GGA-PBEsol gives Co2PdSi6 (space group P-3m1) a unit-cell volume of 122.3 Å³ and a number of atoms in the cell of 9.

optPBE-vdW predicts that Cr2Co (space group Fd-3m) has a unit-cell volume (Z = 8) of 277.9 Å³.

r²SCAN gives ThAgNTe (space group #129) a unit-cell volume (8 atoms) of 177.4 Å³ and a volume per atom of 22.18 Å³.

r²SCAN+SOC predicts that the Mg-La-Pt compound Mg2LaPt2 (space group #139) has a unit-cell volume of 210.8 Å³, a number of formula units Z of 2 and a volume per atom of 21.08 Å³.

r²SCAN+U predicts that Li2CeMoO4 (lithium cerium molybdenum oxide) (space group #119) has a unit-cell volume of 198.6 Å³ and a number of formula units Z of 2.

HSE predicts that Hf2Zr2As (space group P-3m1) has a unit-cell volume of 111.4 Å³ and a number of formula units Z of 1.

r²SCAN+rVV10 gives HgCsBr2Cl (space group #123) a unit-cell volume of 163.0 Å³ and a number of formula units Z of 1.

r²SCAN+D4 gives Ag2ZnCl4 (silver zinc chloride) (space group #82) a unit-cell volume (Z = 2) of 344.7 Å³.